Calculated properties

Fe on Nb's site in ferroelectric LiNbO3 (R3c) was studied in r2SCAN with HSE06 band edges (remark: further charges may be stable), where its unpaired electron number in the q = +3 state equals 4, its unpaired electron number in the q = 0 state equals 3, its unpaired electron number in the q = -2 state equals 5 and its unpaired electron number in the q = -3 state equals 4. Within r2SCAN with HSE06 band edges, Y on Ga's site in Sr6Y2Ga4O15 (C2) (site 4c at 0.01 0.51 0.23) is found to have an unpaired electron number in the q = +2 state of 0.00, an unpaired electron number in the q = +1 state of 1, an unpaired electron number in the q = 0 state of 0.00 and an unpaired electron number in the q = -2 state of 0.00. Within r2SCAN with HSE06 band edges, a N substitutional on O in titanite-type CaAlTaO₅ (Wyckoff position 4e at (0, 0.07, 0.25)) (remark: further charges may be stable) is found to have an unpaired electron number in the q = +3 state of 0.00, an unpaired electron number in the q = +2 state of 1, an unpaired electron number in the q = 0 state of 1 and an unpaired electron number in the q = -1 state of 0.00. Within r2SCAN with HSE06 band edges, a vacant Se site in ordered BeTe₀.₇₅Se₀.₂₅ (P4̄m2, tetragonal) is found to have an unpaired electron number in the q = +2 state of 0.00, an unpaired electron number in the q = +1 state of 1, an unpaired electron number in the q = 0 state of 0.00 and an unpaired electron number in the q = -2 state of 0.00. Within r2SCAN with HSE06 band edges, a vacant B site in CuBSeS (Cc, monoclinic) is found to have an unpaired electron number in the q = 0 state of 1, an unpaired electron number in the q = -1 state of 0.00, an unpaired electron number in the q = -2 state of 1 and an unpaired electron number in the q = -3 state of 0.00. Within r2SCAN+rVV10 with HSE06 band edges, a Mg substitutional on In in In₂Te₃ (I4₁md, tetragonal) (remark: further charges may be stable) is found to have an unpaired electron number in the q = 0 state of 1 and an unpaired electron number in the q = -1 state of 0.00. An O substitutional on Br in K₂SeBr₆ (P4/mnc, tetragonal) (Wyckoff position 4e at (0, 0, 0.24)) was studied in r2SCAN+rVV10 with HSE06 band edges, where its unpaired electron number in the q = +1 state equals 0.00, its unpaired electron number in the q = 0 state equals 1 and its unpaired electron number in the q = -1 state equals 0.00. Within r2SCAN+rVV10 with HSE06 band edges, an In substitutional on Cd in ordered Mg₀.₅Cd₀.₅Te (Pmc2₁, orthorhombic) is found to have an unpaired electron number in the q = +1 state of 0.00, an unpaired electron number in the q = 0 state of 1 and an unpaired electron number in the q = -1 state of 0.00. Within r2SCAN with HSE06 band edges, Pb on Na's site in NaPbB5O9 (P21/c) (remark: further charges may be stable) is found to have an unpaired electron number in the q = +1 state of 0.00, an unpaired electron number in the q = 0 state of 1 and an unpaired electron number in the q = -1 state of 0.00. Within r2SCAN with HSE06 band edges, a Bi interstitial in YBi(PO₄)₂ (I4̄m2, tetragonal) (remark: further charges may be stable) is found to have an unpaired electron number in the q = +3 state of 0.00, an unpaired electron number in the q = +2 state of 1, an unpaired electron number in the q = +1 state of 0.00, an unpaired electron number in the q = 0 state of 1, an unpaired electron number in the q = -1 state of 0.00 and an unpaired electron number in the q = -2 state of 1. Within r2SCAN with HSE06 band edges, a vacant Zn site in CaZn(CO₃)₂ (R3̄, rhombohedral) (remark: further charges may be stable) is found to have an unpaired electron number in the q = -1 state of 1 and an unpaired electron number in the q = -2 state of 0.00. A vacant Al site in ordered CuIn₀.₅Al₀.₅Te₂ (I4̄, tetragonal) was studied in r2SCAN+rVV10 with HSE06 band edges, where its unpaired electron number in the q = 0 state equals 1, its unpaired electron number in the q = -1 state equals 0.00, its unpaired electron number in the q = -2 state equals 1 and its unpaired electron number in the q = -3 state equals 0.00. A N substitutional on O in ScTaO₄ (Pnc2, orthorhombic) (multiplicity 4, Wyckoff letter c, fractional position 0.34, 0.74, 0.56) was studied in r2SCAN with HSE06 band edges (remark: further charges may be stable), where its unpaired electron number in the q = +3 state equals 0.00, its unpaired electron number in the q = +2 state equals 1 and its unpaired electron number in the q = -1 state equals 0.00. Within r2SCAN with HSE06 band edges, the H interstitial in CaBi₂O₄ (C2/m, monoclinic) (remark: further charges may be stable) is found to have an unpaired electron number in the q = +1 state of 0.00 and an unpaired electron number in the q = 0 state of 1. Te vacancy in Sc2TeO6 (P42/mnm) was studied in r2SCAN with HSE06 band edges, where its unpaired electron number in the q = +4 state equals 0.00, its unpaired electron number in the q = +3 state equals 1, its unpaired electron number in the q = +1 state equals 1, its unpaired electron number in the q = 0 state equals 0.00, its unpaired electron number in the q = -1 state equals 1 and its unpaired electron number in the q = -2 state equals 0.00. Within r2SCAN+rVV10 with HSE06 band edges, an Ag-on-Zn antisite in Ag₂ZnSnTe₄ (I4̄, tetragonal) is found to have an unpaired electron number in the q = 0 state of 1 and an unpaired electron number in the q = -1 state of 0.00. A vanadium interstitial in monazite-type LaVO₄ was studied in r2SCAN with HSE06 band edges, where its unpaired electron number in the q = +5 state equals 0.00, its unpaired electron number in the q = +4 state equals 1, its unpaired electron number in the q = +3 state equals 2 and its unpaired electron number in the q = +2 state equals 3. S vacancy in CuAlTeS (Cc) was studied in r2SCAN with HSE06 band edges, where its unpaired electron number in the q = +2 state equals 0.00, its unpaired electron number in the q = 0 state equals 0.00, its unpaired electron number in the q = -1 state equals 1 and its unpaired electron number in the q = -2 state equals 0.00. A Ga-on-Zn antisite in Zn₃GaAlSe₆ (R3, rhombohedral) was studied in r2SCAN with HSE06 band edges, where its unpaired electron number in the q = +1 state equals 0.00, its unpaired electron number in the q = 0 state equals 1 and its unpaired electron number in the q = -1 state equals 0.00. Within r2SCAN with HSE06 band edges, interstitial N in GaAl2N3 (Cm) (remark: further charges may be stable) is found to have an unpaired electron number in the q = +3 state of 0.00, an unpaired electron number in the q = +2 state of 1, an unpaired electron number in the q = +1 state of 2, an unpaired electron number in the q = 0 state of 1 and an unpaired electron number in the q = -1 state of 0.00. A La substitutional on Ba in BaMgBiF (P4/nmm, tetragonal) was studied in r2SCAN+rVV10 with HSE06 band edges (remark: further charges may be stable), where its unpaired electron number in the q = +1 state equals 0.00 and its unpaired electron number in the q = 0 state equals 1. Within r2SCAN+rVV10 with HSE06 band edges, a vacant Sb site in chalcopyrite MgSnSb₂ is found to have an unpaired electron number in the q = +1 state of 0.00, an unpaired electron number in the q = 0 state of 1 and an unpaired electron number in the q = -1 state of 0.00. H vacancy in Mg(NH3)2Cl2 (C2/m) (site 8j at 0.19 0.4 0.86) was studied in r2SCAN+rVV10 with HSE06 band edges (remark: The perfect crystal gains by a distortion that a defect or a carrier set off in another calculation, so it is probably unstable at 0 K, and these numbers are for the undistorted form), where its unpaired electron number in the q = +1 state equals 0.00, its unpaired electron number in the q = 0 state equals 1 and its unpaired electron number in the q = -1 state equals 0.00. Within r2SCAN with HSE06 band edges, a Mo-on-Bi antisite in alpha-Bi₂Mo₃O₁₂ (Wyckoff position 4e at (0.09, 0.13, 0.42)) (remark: further charges may be stable) is found to have an unpaired electron number in the q = +3 state of 0.00, an unpaired electron number in the q = +2 state of 1, an unpaired electron number in the q = +1 state of 2, an unpaired electron number in the q = -1 state of 2 and an unpaired electron number in the q = -2 state of 1. Within r2SCAN with HSE06 band edges, a La interstitial in monoclinic LaNbO₄ is found to have an unpaired electron number in the q = +3 state of 0.00, an unpaired electron number in the q = +2 state of 1, an unpaired electron number in the q = +1 state of 0.00, an unpaired electron number in the q = 0 state of 1 and an unpaired electron number in the q = -1 state of 0.00. Within r2SCAN with HSE06 band edges, a Co substitutional on Ba in NaCl-type BaO (remark: further charges may be stable) is found to have an unpaired electron number in the q = +2 state of 5, an unpaired electron number in the q = +1 state of 4 and an unpaired electron number in the q = -1 state of 2. A Be substitutional on C in 4H-SiC (Wyckoff position 2a (0, 0, 0.19)) was studied in r2SCAN with HSE06 band edges (remark: further charges may be stable), where its unpaired electron number in the q = +4 state equals 0.00, its unpaired electron number in the q = +3 state equals 1, its unpaired electron number in the q = +2 state equals 0.00, its unpaired electron number in the q = 0 state equals 2, its unpaired electron number in the q = -1 state equals 1 and its unpaired electron number in the q = -2 state equals 0.00. A vacant In site in chalcopyrite CuInSe₂ was studied in r2SCAN with HSE06 band edges, where its unpaired electron number in the q = 0 state equals 1 and its unpaired electron number in the q = -2 state equals 1. Within r2SCAN with HSE06 band edges, a Nb substitutional on Zr in BaZrO₃ (R3̄c, rhombohedral) (remark: further charges may be stable) is found to have an unpaired electron number in the q = +1 state of 0.00 and an unpaired electron number in the q = 0 state of 1. Within r2SCAN with HSE06 band edges, a vacant S site in KCuZrS₃ (Cmcm, orthorhombic) (on the 8f position with (x, y, z) = (0, 0.38, 0.55)) is found to have an unpaired electron number in the q = +2 state of 0.00, an unpaired electron number in the q = +1 state of 1 and an unpaired electron number in the q = 0 state of 0.00. A N-on-Cd antisite in CdGeN₂ (I4̄2d, tetragonal) was studied in r2SCAN with HSE06 band edges, where its unpaired electron number in the q = +3 state equals 0.00, its unpaired electron number in the q = +2 state equals 1, its unpaired electron number in the q = +1 state equals 0.00 and its unpaired electron number in the q = 0 state equals 1. Nb on Al's site in Ba2AlNbO6 (Fm-3m) was studied in r2SCAN with HSE06 band edges (remark: further charges may be stable), where its unpaired electron number in the q = +2 state equals 0.00, its unpaired electron number in the q = +1 state equals 1, its unpaired electron number in the q = 0 state equals 2 and its unpaired electron number in the q = -1 state equals 3.